DFT results

| Compound | Space group | Theory | Theoretical band gap [eV] |
|---|---|---|---|
| Al6Ca5O14 | Cmc21 | an optimally tuned hybrid | 7.57 |
| CuNi3Pd12 | P4/mmm | r²SCAN | 0.00 |
| BaLa3Pd | Pm-3m | WC | 0.00 |
| In4AlN3Sb2 | Cm | HSE06 | 0.00 |